Calculated properties

Q: What does r2SCAN give for trigonal NaNi6O12 [#162]?
A: The volume per atom is 11.3 Å^3/atom.

Task: estimate the r²SCAN+rVV10 result for Rb2Sm2US6 [C2/m].
Answer: electric field gradient Vzz at Rb -4.96 ×10²¹ V/m², Rb quadrupolar asymmetry parameter ηQ 0.10, Rb quadrupolar coupling magnitude 16.0 MHz and highest NQR transition frequency for Rb 8.02 MHz

Q: What does r2SCAN give for tetragonal YNi2Ga2 [#139]?
A: The mean atoms-in-molecules (AIM) basin volume for Y is 15.3 Å^3, the mean atoms-in-molecules (AIM) basin volume for Ni is 16.6 Å^3 and the mean atoms-in-molecules (AIM) basin volume for Ga is 15.8 Å^3.

Q: What does SevenNet-0 (machine-learned potential) give for rhombohedral Na2MgZnF6 [#146]?
A: The bulk modulus K is 61 GPa.

Task: estimate the LDA result for a Mg_Ge center (4-fold site) in titanite-type CaGe2O5 [#15] (with 12.5% magnesium).
Answer: calculated width of the largest electronic gap close to EF 2.164 eV and calculated ε(lowest unoccupied) − ε(highest occupied) 0.270 eV

Task: estimate the r²SCAN+rVV10 result for hexagonal Ba2RhCu [#194].
Answer: intensity reflection coefficient at 450 nm 47 %, intensity reflection coefficient at 550 nm 45 %, intensity reflection coefficient at 633 nm 40 % and intensity reflection coefficient at 650 nm 40 %

Q: What does r2SCAN give for Y2ZrFe9 [R-3m]?
A: The relative change in magnetic moment per unit volumetric strain, (dM/M)/(dV/V) is 0.84 and the K is 113 GPa.

Q: What does r²SCAN+rVV10 with HSE06 band edges give for the WSeS/PtSSe vdW heterojunction (remark: this method failed a lab check: barrier for holes)?
A: The valence band discontinuity ΔEv (positive if higher in the bottom layer) is -0.121 eV.